Simulation summary

Formula; Space group; Functional; Result
TlCuAlF₆; C2; r2SCAN+U; "sizes of spin moments (with spin-orbit coupling, Cu) 0.81 μB; net spin moment (with spin-orbit coupling) 1.00 μB per formula unit"
HfTi2Te4; C2/m; r2SCAN+rVV10; "sizes of spin moments (with spin-orbit coupling, Ti) 0.80 μB; net spin moment (with spin-orbit coupling) 1.74 μB per formula unit"
BaSrNbWO6; F-43m; r2SCAN+U; sizes of spin moments (with spin-orbit coupling, W) 1.27 μB
RaMn2Am2O7; I4/mmm; r2SCAN+U; "sizes of spin moments (with spin-orbit coupling, Mn) 3.47 μB; sizes of spin moments (with spin-orbit coupling, Am) 5.18 μB"